DFT results

* Mg2AgAlTe4 [I-42m]: PET-OMAD-S (machine-learned potential) bulk elastic modulus 40 GPa
* Bi₃Te₄ [Cmmm]: r²SCAN+rVV10 bulk elastic modulus 39 GPa
* HgAsO3 [P-31m]: DFT-r2SCAN bulk elastic modulus 103 GPa
* Ti₂MoPd [P4/mmm]: DFT-r2SCAN bulk elastic modulus 173 GPa
* GaAlS3 [Cmc21]: r²SCAN+rVV10 bulk elastic modulus 46 GPa
* Na3ClBr2 [P-3m1]: DFT-r2SCAN bulk elastic modulus 24 GPa
* MgAl3 [Pm-3m]: DFT-r2SCAN bulk elastic modulus 75 GPa
* Sr₃Ti₂VN₆ [P2₁/m]: DFT-PBEsol bulk elastic modulus 133 GPa